At the r2SCAN with the coupling to phonons level, Al4Ge2SiBS4 (P3m1) (spin-orbit: if heavy) shows a Sommerfeld coefficient γ in r2SCAN, with any correction for spin-orbit coupling of 2.51 mJ/(mol K²).

According to r2SCAN with the coupling to phonons, Ti₄SiN₃ (P6₃/mmc) has a Sommerfeld coefficient γ in r2SCAN, with any correction for spin-orbit coupling of 12.99 mJ/(mol K²).